Simulation summary

With DFT-PBEsol, we obtain for triclinic Al3Ga2InAs4P2 in P1 a unit cell volume of 272.2 Å³, a number of atoms in the cell of 12 and a volume per atom of 22.68 Å³.
With PET-MAD-S 1.6 (machine-learned potential), we obtain for AgAl2AsTe2 in I-4m2 a unit cell volume (Z = 2) of 335.6 Å³ and a volume per atom of 27.97 Å³.
Calculations on triclinic Nb8K5Rb3N16 in P-1 with DFT-r2SCAN yield a unit cell volume of 1183 Å³ and a number of formula units Z of 2.
With PET-MAD-S 1.6 (machine-learned potential), we obtain for monoclinic Cd2ZnMg3S3Se3 in Cm a unit cell volume (Z = 2) of 591.5 Å³.
Calculations on rhombohedral beryllium aluminate in R-3 with DFT-r2SCAN yield a unit cell volume (hexagonal axes, 126 atoms) of 1294 Å³.
With DFT-r2SCAN, we obtain for TiMoGe in Pnma a unit cell volume (Z = 4) of 189.7 Å³.
With DFT-PBEsol, we obtain for Cr3MnSi4 in R3 a unit cell volume (hexagonal axes, 24 atoms) of 281.3 Å³.
Calculations on antiperovskite Sr3NSb with SevenNet-l3i5 (machine-learned potential) yield a unit cell volume (Z = 1) of 142.4 Å³ and a volume per atom of 28.47 Å³.
Calculations on L21 FeCo2Ge with DFT-r2SCAN yield a unit cell volume (Z = 4) of 185.3 Å³ and a volume per atom of 11.58 Å³.
With r2SCAN+rVV10, we obtain for trigonal BiNi2Mn in P-3m1 a unit cell volume (Z = 18) of 1125 Å³.
Calculations on orthorhombic Zn5Au7Y in Imm2 with DFT-r2SCAN yield a unit cell volume (26 atoms) of 441.7 Å³ and a volume per atom of 16.99 Å³.
Calculations on monoclinic NiPt2Hf3 in P21/m with DFT-r2SCAN yield a unit cell volume (12 atoms) of 213.9 Å³ and a volume per atom of 17.82 Å³.